Computed values

r2SCAN shifted to the HSE06 gap gives BaSeO3 [Pnma, no. 62] a static refractive index n(0) of 1.82, an optical dielectric constant of 3.31, an optical constant n at 589 nm of 1.85, a birefringence Δn at long wavelengths of 0.065, a birefringence at 589 nm of 0.070 and an Abbe coefficient of 41.

DFT (PBEsol) gives substitutional Sn on the Sc site (site 2 of 4) in Sr3Sc4O9 (strontium scandium oxide) [R3, no. 146] (1 of 8 replaced) (remark: doubtful) a total magnetic moment per cell of 0.125 μB and a largest on-site spin moment of 0.023 μB.

r2SCAN meta-GGA gives PrP2 (praseodymium phosphide) [P2_1/c, no. 14] a first-neighbor distance r(P–P) of 2.21 Å and a first-neighbor distance r(Pr–P) of 2.94 Å.

r2SCAN meta-GGA predicts that BeCdSi2Sb4 [I-4, no. 82] has a modulus of rigidity (G) of 34 GPa and a Young modulus of 84 GPa.

r2SCAN meta-GGA gives the Sr 3d core level of Sr3AlAs3 [Cmce] (reference: strontium, in space group 225) an electron binding energy with the valence band edge Ev taken as zero of 133.01 eV, a chemical shift of the core level of -1.19 eV, an initial-state core-level shift of -1.93 eV and a final-state relaxation component of ΔBE of 0.74 eV.

r2SCAN meta-GGA gives ScTi9N9 (scandium titanium nitride) [P-1, no. 2] an adhesion work on the Cu(111) surface (r2SCAN meta-GGA) of 1.44 J/m².

DD-RSH-CAM predicts that substitutional P on the Si site in Bi2Si3O9 [P6_3/m, no. 176] has a (+/0) level relative to the valence band maximum of 5.42 eV, a donor ionization energy (+/0) of 1.22 eV, an acceptor ionization energy (0/−) of 5.82 eV and a (0/−) level's depth below the conduction band minimum of 0.81 eV.

r2SCAN+D4 gives Rb2CO3 [P2_1/c, no. 14] a lattice parameter a of 5.856 Å, a b-axis length of 10.068 Å, a c of 7.273 Å and a unit cell parameter beta of 98.84 degrees.

r2SCAN meta-GGA predicts that Zr3PdPt2Zn3 intermetallic [P-62m, no. 189] has an unscreened Drude plasma energy of 3.80 eV, an unscreened plasma energy (minimum over polarisation directions) of 3.06 eV, a lowest plasmon energy ħω_pl of 13.91 eV, a percentage of solar radiation absorbed by an opaque slab of 42 %, a visible light transmission (VLT) through a 10 nm film of 19 % and a bandwidth of hyperbolic dispersion of 0.00 eV.

r2SCAN meta-GGA gives La6YMg5 intermetallic [Cmmm, no. 65] a density of states at the Fermi level of 1.04 per eV per atom.

HSE06 hybrid DFT gives a random substitutional alloy of BiAsTe3 [R-3m, no. 166] an Ec(k) − E_VBM at zone-boundary k = (0.5, 0, 0.5) of 1.06 eV and a conduction band edge near k = (0.13, 0.13, 0) relative to the VBM of 1.15 eV.

HSE06 hybrid DFT gives KNaCu2Se2 (potassium sodium copper selenide) [P-3m1, no. 164] (-3% (0001) biaxial strain, out-of-plane dimension fixed) a lowest zone-centre optic mode frequency (negative when imaginary) of 53.34 cm⁻¹.

r2SCAN+rVV10 gives Ag2HgSnTe2S2 [Fmm2] a first-neighbor distance r(Sn–S) of 2.46 Å, a first-neighbor distance r(Ag–S) of 2.51 Å, a first-neighbor distance r(Hg–S) of 2.67 Å and a first-neighbor distance r(Sn–Te) of 2.75 Å.

r2SCAN with spin–orbit coupling gives SrCuSbTe3 [P2_1/m, no. 11] (remark: The undoped crystal's own electrons and holes change the coefficient by 10 μV/K or more up to 10¹⁹ per cm³ at 600 K and up to 10²⁰ at 900 K, and the second set's often at heavier doping and lower temperature too. Those values, of which some even have their sign reversed, hang on the gap, and on giving electrons and holes the same relaxation time. r2SCAN usually makes a gap too narrow. HSE06 gives these bands a gap of 0.89 eV) a 300 K thermoelectric power (TEP) without doping of -358 μV/K, a 600 K thermoelectric power (TEP) without doping of -157 μV/K and a 900 K thermoelectric power (TEP) without doping of -93 μV/K.

r2SCAN+rVV10 predicts that a 2D slab of CoSbS3 [C2/m, no. 12] (1-layer) has a surface ionization potential of 5.23 eV.

r2SCAN shifted to the HSE06 gap predicts that Ti2VTe4 (titanium vanadium telluride) [Cm, no. 8] has a static refractive index n(0) of 4.73, an optical dielectric constant of 22.3, an optical constant n at 589 nm of 3.07, a birefringence Δn at long wavelengths of 0.742, a birefringence at 589 nm of 0.306 and a photon energy hν at the 1 per micron onset of direct absorption of 0.66 eV.